Computed values

Compound	Symmetry	System	Method	Remark	Result
K2Ca6Si4O15	P2/c	K on Ca's site, site 2e at 0 0.7 0.25	r2SCAN with HSE06 band edges	further charges may be stable	(0/-) level relative to the valence band maximum 1.40 eV; (0/-) level's depth below the conduction band minimum 5.26 eV
hexagonal NiRbBr3	P6_3/mmc	-	r2SCAN+U+rVV10	-	bulk modulus B0 21 GPa
tetragonal Sn2FeTe2F2	P-4m2	-	r²SCAN	-	convex hull distance ΔE_hull 217 meV atom⁻¹; cohesive energy (E_coh) 3.45 eV/atom; density ρ 6.11 g/cm^3
monoclinic Al2InP3	Cc	silicon substitutional on aluminum (Si_Al), site 4a at 0.0 0.42 1, in the growth that favours it most	r2SCAN with HSE06 band edges	-	formation energy at the VBM for charge state +1 -1.15 eV; formation energy at the VBM for charge state 0 1.13 eV
tetragonal AgCd2Y3	P4/mmm	-	LDA	-	ΔEf -0.39 eV/atom
monoclinic NbFeCa2O6	P2_1/c	-	r2SCAN+U	without LO-TO splitting	ω_max(Γ) 791 1/cm
triclinic C10H20N6NiO8S2	P-1	-	MACE-MPA-0+D3(BJ) (machine-learned potential)	-	lowest zone-centre optic mode frequency (negative when imaginary) 54.36 1/cm
Hf2VS3Se3	R3	-	r2SCAN+rVV10+SOC	-	magnetization M 0.12 μ_B/atom
cubic InCa3Cs4Br12	Im-3m	-	r2SCAN+rVV10	-	magnetization M 0.00 μ_B/atom
Ag2Ru2O7	Fd-3m	-	r²SCAN	-	L* (CIELAB colour) 73; a* -3; CIELAB b* 16; C* 16
tetragonal W2V	I4/mmm	titanium substitutional on vanadium (Ti_V), 1 in 9	LDA	doubtful: it includes the strain energy of another functional's geometry	energy of substitution 0.17 eV
monoclinic SnAg2BaSe2S2	C2	-	r2SCAN+rVV10	-	NN Sn–S separation 2.41 Å; NN Ag–S separation 2.47 Å; NN Sn–Se separation 2.53 Å; NN Ba–S separation 3.31 Å
monoclinic YCl3	C2/m	-	r2SCAN+rVV10	-	number of electrons in occupied 4d states per Y atom 1.6; number of electrons in occupied 3p states per Cl atom 5.4; DOS-weighted average of E − E_VBM over occupied Cl 3p states -1.18 eV
orthorhombic Ti5As2S	Pbam	-	r²SCAN	-	44 component of the elastic stiffness tensor in Voigt notation 109 GPa; 55 component of the elastic stiffness tensor in Voigt notation 108 GPa; 66 component of the elastic stiffness tensor in Voigt notation 66.6 GPa
monazite-type BiPO4	P2_1/c	hole-type charge carriers	r2SCAN+SOC	-	S at carrier concentration 1e+18 cm⁻³ and T = 600 K 755 uV/K; S at carrier concentration 1e+19 cm⁻³ and T = 600 K 557 uV/K; S at carrier concentration 1e+20 cm⁻³ and T = 600 K 361 uV/K; S at carrier concentration 1e+21 cm⁻³ and T = 600 K 179 uV/K
orthorhombic ordered Mg0.5Zn0.5S	Pmc2_1	sulfur-site vacancy (V_S), site 2a at 0 0.17 0.39	r2SCAN with HSE06 band edges	-	300 K emission peak width (FWHM) for capture of a VBM hole by the 0 charge state 0.61 eV
tetragonal TcKRb2O4	I-4	-	r²SCAN	-	atomic volume 20.1 Å3/atom
NiAs-type IrSn	P63/mmc	-	PET-OMat-S (machine-learned potential)	-	lowest zone-centre optic mode frequency (negative when imaginary) 96.55 1/cm
Ni5Cu	P-6m2	-1.5% biaxial strain in the (0001) plane	r²SCAN	-	density of electronic states g(E) within roughly 0.2 eV on either side of the Fermi level 1.237 states/eV per atom; spin polarization near the Fermi level -76.16 %; largest single-site spin moment (m_max) 0.767 μ_B; atomic orbital magnetic moment (most magnetic element) 0.051 μ_B; energy difference ΔE with respect to the unstrained lattice 6.771 meV atom⁻¹; average in-plane normal stress (+ tensile, − compressive) -6.861 GPa
tetragonal PtIr6Rh	P4/mmm	-	r²SCAN	-	L* (CIELAB colour) 90; a* 2; CIELAB b* -1; C* 2
orthorhombic CrHfGe	Pnma	-	r²SCAN	-	(ρλ)_max (worst transport axis) 64.3 ×10⁻¹⁶ Ω m²
P42/mnm MgF2(100) on Fm-3m HfN(100)	-	-	r2SCAN+rVV10	this method missed its lab check	bulk static εzz of the film material (z along the film normal) 5.29; bulk high-frequency dielectric constant of the film material along the film normal 1.96
triclinic C12H12AgCuN3O7	P-1	-	r2SCAN+rVV10	-	energy separation between the spin-up and spin-down valence band maxima 0.13 eV; opposite-spin CBM relative to the overall CBM 1.07 eV
orthorhombic BeRbPO4	Pna2_1	-	r2SCAN shifted to the HSE06 gap	-	na(589 nm) 1.58; refractive index at 589 nm for light polarized along b 1.57; real part of the refractive index for E ∥ c at 589 nm 1.57
cubic Al3Fe2Si	Fd-3m	-	r²SCAN	-	mean vibrational wavenumber of the Fe sublattice 229 1/cm; mean vibrational wavenumber of the Al sublattice 275 1/cm; mean vibrational wavenumber of the Si sublattice 312 1/cm
MgO	Fm-3m	Na on Mg's site, in the growth that favours it most	r2SCAN with HSE06 band edges	further charges may be stable	E_form (EF at midgap) -0.68 eV
orthorhombic Zn2PdSrSi	Imm2	-	r²SCAN	-	imaginary dielectric function ε2 (interband only) at 0.5 eV 12; imaginary dielectric function ε2 (interband only) at 0.75 eV 27; imaginary dielectric function ε2 (interband only) at 1 eV 24; imaginary dielectric function ε2 (interband only) at 1.25 eV 21; imaginary dielectric function ε2 (interband only) at 1.5 eV 25; imaginary dielectric function ε2 (interband only) at 2 eV 16
Cu7Ag	P4/mmm	-	r²SCAN	-	⟨q_Bader⟩(Cu) 0.01 e; ⟨q_Bader⟩(Ag) -0.09 e
tetragonal NaRbS	P4/nmm	mobile electrons	r2SCAN+SOC	-	S at carrier concentration 1e+18 cm⁻³ and T = 300 K -341 uV/K; S at carrier concentration 1e+19 cm⁻³ and T = 300 K -158 uV/K; S at carrier concentration 1e+20 cm⁻³ and T = 300 K -44 uV/K
tetragonal FeCu3S4	I-42m	-	r2SCAN+rVV10	-	calculated bandgap energy 0.00 eV
monoclinic BaTe2F10	C2/c	-	r2SCAN+rVV10 shifted to the HSE06 gap	-	E_onset (direct absorption, α = 1/μm) 6.69 eV; calculated absorption onset relative to the band gap 0.14 eV; E_onset (direct absorption, α = 10/μm) 6.77 eV; linear absorption coefficient (direct transitions, 589 nm) 0.00 per μm; ideal solar cell efficiency for a 0.5 μm thick absorber with direct absorption only 0.0 %
tetragonal CuTl2CsCl5	I422	-	r2SCAN+U+rVV10	-	convex hull distance ΔE_hull 24 meV atom⁻¹; density ρ 5.05 g/cm^3; formation energy with SOC -1.244 eV/atom